First-principles data

1. Ta3O6N (Cm), electrons: HSE06 + SOC 300 K Seebeck coefficient when doped to 1e+18 carriers per cubic centimeter -500 μV/K, 300 K Seebeck coefficient when doped to 1e+19 carriers per cubic centimeter -305 μV/K, 300 K Seebeck coefficient when doped to 1e+20 carriers per cubic centimeter -130 μV/K
2. orthorhombic Ca2Si (Pnma): r2SCAN meta-GGA electric field gradient (EFG) V$_{zz}$ at silicon nuclei 0.48 ×10²¹ V/m², EFG asymmetry (Si) 0.50
3. GaPoBr (P21/c), interstitial Br, in the growth that favours it most: r²SCAN+rVV10 with HSE06 band edges formation energy (charge +1, Fermi level at VBM) 0.70 eV, formation energy (charge 0, Fermi level at VBM) 1.67 eV, formation energy (charge -1, Fermi level at VBM) 2.66 eV
4. C$_6$H$_{16}$Cl$_2$GeP$_2$ (C2/c, monoclinic): r²SCAN+rVV10 Pugh's ratio B/G 1.97, longitudinal elastic wave velocity (v$_l$) 3.62 km/s, v$_t$ 1.99 km/s, average elastic wave velocity v$_m$ 2.22 km/s, Θ$_D$ 302 K, minimum phonon thermal conductivity 0.88 W m⁻¹ K⁻¹
5. CdCr$_2$(P$_2$O$_7$)$_2$ (P$\bar{1}$, triclinic): r²SCAN+U Cd 4d PDOS per atom integrated over occupied states 10, occupied Cd 4d band center relative to the valence band maximum -7.68 eV, Cr 3d PDOS per atom integrated over occupied states 4.0, occupied Cr 3d band center relative to the valence band maximum -2.45 eV, P 3p PDOS per atom integrated over occupied states 1.1, occupied P 3p band center relative to the valence band maximum -6.34 eV
6. SrNiAl$_2$ (110) surface (Cmcm, orthorhombic), 7.7 Å thick film: HISS (remark: doubtful: it includes the strain energy of another functional's geometry) surface energy 1.08 J m⁻²
7. a-Si$_{0.8}$Be$_{0.2}$O$_{1.8}$ in contact with GaN: r²SCAN with hybrid band edges (remark: a learned potential made the glass; this method failed a lab check: barrier for electrons) conduction band offset (Si$_{0.8}$Be$_{0.2}$O$_{1.8}$ minus GaN) 4.283 eV
8. ZnGa2SiAs4 (I-42m): r2SCAN meta-GGA heat capacity per unit mass at constant volume and 298 K 0.342 J g⁻¹ K⁻¹
9. Cu$_2$MgSnTe$_4$ (I$\bar{4}$, tetragonal): r²SCAN + SOC (remark: The undoped crystal's own electrons and holes change the coefficient by 10 μV/K or more up to 10¹⁹ per cm³ at 300 K, up to 10²⁰ at 600 K and up to 10²⁰ at 900 K, and the second set's often at heavier doping and lower temperature too. Those values, of which some even have their sign reversed, hang on the gap, and on giving electrons and holes the same relaxation time. r2SCAN usually makes a gap too narrow. HSE06 gives these bands a gap of 0.54 eV) Seebeck coefficient along a at zero doping and T = 300 K -91 μV/K, Seebeck coefficient along a at zero doping and T = 600 K -75 μV/K, Seebeck coefficient along a at zero doping and T = 900 K -64 μV/K, intrinsic Seebeck coefficient along the c axis at room temperature -65 μV/K, intrinsic Seebeck coefficient along the c axis at 600 K -23 μV/K, intrinsic Seebeck coefficient along the c axis at 900 K 23 μV/K
10. Ba$_6$Mg$_7$H$_{26}$ (Immm, orthorhombic): r2SCAN meta-GGA electron effective mass along [100] 0.64 mₑ, b-axis electron effective mass 1.2 mₑ, electron effective mass m$_e$* along the c direction 1.4 mₑ
11. Ir2InGa (P4/mmm), 193Ir Mössbauer spectrum: r2SCAN meta-GGA isomer shift at Ir nuclei with respect to a metallic Ir absorber -1.22 mm/s
12. Rb3LaBi2S6 (C2/m): r²SCAN+rVV10 shifted to the HSE06 gap refractive index n for 589 nm light polarised normal to (001) 2.53, n (E ∥ a, λ = 589 nm) 2.79, refractive index for 589 nm light polarised parallel to the b-axis 2.79
13. Ba$_2$Sn$_2$Ge (C2/m, monoclinic): r2SCAN meta-GGA mean net atomic charge of Ba from Bader analysis 1.18 e, mean net atomic charge of Sn from Bader analysis -0.80 e, mean net atomic charge of Ge from Bader analysis -0.76 e
14. Ti$_6$WCo$_5$ (Immm, orthorhombic): r2SCAN meta-GGA magnetic polarization J 0.22 T, spin polarization of the density of states at the Fermi level 61 %
15. BaSrAl4 (Imm2): r2SCAN meta-GGA partial DOS of Ba 5d states at E$_F$ per eV and Ba atom 0.12, partial DOS of Sr 4d states at E$_F$ per eV and Sr atom 0.093, partial DOS of Al 3p states at E$_F$ per eV and Al atom 0.10
16. LaSc$_3$N$_4$ (P4/mmm, tetragonal), same cell size and shape as YSc$_3$N$_4$: DFT-LDA theoretical band gap E$_g$ 0.00 eV
17. Sc6InGa (P4/mmm): r²SCAN+SOC density of states within about 0.4 eV of the Fermi energy 1.362 states/eV per atom
18. SrZrTeO6 (P312), at 300 K: r2SCAN meta-GGA phonon frequency below which 50% of the heat is carried 65 cm-1, phonon frequency below which 90% of the heat is carried 170 cm-1
19. Ga3PAs2 (I-4m2), +1.2% biaxial strain in the (001) plane: vdW-DF-cx strain energy 2.364 meV per atom, mean biaxial stress (tension positive) 1.324 GPa
20. Hf$_4$ZnC$_2$P (P$\bar{6}$m2, hexagonal): r2SCAN meta-GGA ⟨V$_{Bader}$⟩(Hf) 13.1 Å³, ⟨V$_{Bader}$⟩(Zn) 23.9 Å³, ⟨V$_{Bader}$⟩(C) 14.4 Å³, ⟨V$_{Bader}$⟩(P) 20.6 Å³
21. TlUV$_2$O$_8$ (P$\bar{3}$m1, trigonal): r²SCAN+U theoretical smallest direct gap 2.08 eV, bandgap calculated with spin–orbit coupling (SOC) 1.79 eV
22. Ti$_6$Al$_2$C (P$\bar{6}$2m, hexagonal): MACE-MPA-0 (machine-learned potential) lowest q = 0 optical phonon frequency ν$_{opt}$ (minus sign if imaginary) 20.49 cm-1
23. Np(PO$_4$)F (Pnma, orthorhombic): r²SCAN+U unsigned on-site spin magnetic moment (Np, w/ SOC) 2.47 μ_B
24. Zr$_5$Ir$_3$ (P6$_3$/mcm, hexagonal): r2SCAN meta-GGA combined compliance S11 + S12 (0 K) 3.55 1/TPa, elastic compliance constant s$_{13}$ at T = 0 K -1.91 1/TPa, elastic compliance constant s$_{33}$ at T = 0 K 6.67 1/TPa
25. low-pressure magnesium boron nitride, boron-site silicon (Si$_{B}$), in the growth environment that most promotes this defect: r²SCAN with HSE06 band edges formation energy (charge +1, Fermi level at VBM) 2.75 eV, formation energy (charge 0, Fermi level at VBM) 3.28 eV, formation energy (charge -1, Fermi level at VBM) 4.79 eV
26. chalcopyrite cadmium germanium phosphide, cadmium-site indium (In$_{Cd}$), in the growth environment that most promotes this defect: r²SCAN with HSE06 band edges formation energy (charge +1, Fermi level at VBM) -0.64 eV, formation energy (charge 0, Fermi level at VBM) 1.02 eV
27. Si$_4$CGe$_3$ (P3m1, trigonal), carbon-site boron (B$_{C}$), substitution level 1/4: DFT-LDA density of states within about 0.4 eV of the Fermi energy 0.106 states/eV per atom
28. BiSnSbO6 (P312), Sn on Bi's site: r²SCAN with HSE06 band edges (remark: further charges may be stable) trap level E$_t$ − E$_v$ (+/−) 2.04 eV, trap depth E$_c$ − E$_t$ (+/−) 1.41 eV
29. Mn$_2$Fe$_3$V(PO$_4$)$_6$ (R3, rhombohedral): r²SCAN+U electric field gradient (EFG) V$_{zz}$ at vanadium nuclei 0.54 ×10²¹ V/m², EFG asymmetry (V) 0.00, magnitude of e²qQ/h at the V site 0.684 MHz, highest NQR transition frequency for V 0.147 MHz
30. Ta$_3$ZrW$_2$ (P4/mmm, tetragonal), +1% [001] uniaxial strain: rev-vdW-DF2 density of states within about 0.2 eV of the Fermi energy 0.963 states/eV per atom
31. I-42d CdGeAs2(100) on I-42d MgGeP2(001): r²SCAN+rVV10 with HSE06 band edges (remark: not checked against measurements) barrier height for holes going from CdGeAs$_2$ to MgGeP$_2$ 0.74 eV, barrier height for electrons going from MgGeP$_2$ to CdGeAs$_2$ -0.90 eV
32. Zr2BiP (R3m): r2SCAN meta-GGA DOS(E$_F$) 0.093 per eV per atom